{"formula": "γ-TiAl", "sg": "P4/mmm", "case": "dilute Ge solute", "xc": "r²SCAN", "remark": "it replaces Al", "heat of solution at saturation [eV]": 0.62, "change of volume [Å³ per solute atom]": -2.4}